Simulation summary

compound; symmetry; case; observed; theory; remark; calculated energy gap [eV]
C8H6BrN3O2; P-1; +2.4% biaxial strain in the (001) plane, other dimensions held; -; DD-r2SCANH; -; 5.52
tetragonal Cr1 Hf1 O6 Sr2; I4/m, tetragonal; -; -; r2SCAN+U; -; 0.44
hexagonal Ni2 Sb1 Se2; P6_3/mmc, hexagonal; -; -; DFT-HSE06; -; 0.00
Fe3(O2)4(PO4)2; C2/m; -; -; DFT-HSE06; -; 0.00
cubic Ga1 Mg3; Pm-3m, cubic; -; -; DFT-HSE06; -; 0.00
trigonal Hg2 Mg4 Se1 Te5; P3m1, trigonal; uniaxial strain ∥ [11-20]: -0.8%; -; WC; -; 0.18
orthorhombic Au1 S1 Sr1 Te2 Y1; Cmcm, orthorhombic; fixed SrLaAuSTe2 cell; -; PBE0; -; 2.21
zinc-blende mercury telluride; -; (001) plane strained biaxially by -4.5%; unstrained HgTe (F-43m): band gap = 0.0 eV (300 K); DFT-PBEsol; -; 0.00
cubic Al1 As4 In3; P-43m, cubic; -; -; DFT-HSE06; -; 1.04
tetragonal Ir1 Pt1 Ta1 Ti1; I-4m2, tetragonal; -; -; DFT-r2SCAN; -; 0.00
SrIrN; P42/mmc; -; -; DFT-HSE06; -; 0.00
C12H12Br2Cl2CuN2; P-1; -; -; rVV10; -; 0.72
monoclinic Ce2 K3 S6 Tm1; C2/m, monoclinic; -; -; DFT-HSE06; 4f levels left out; 3.01
monoclinic B1 Cd1 F5; C2/c, monoclinic; -; -; DFT-HSE06; -; 6.67
trigonal S1 Sb2 Y3; P-3m1, trigonal; -; -; r2SCAN+rVV10; -; 0.00
trigonal Ca1 Ir1 O6 Zr1; P-31c, trigonal; -; -; DFT-HSE06; -; 2.03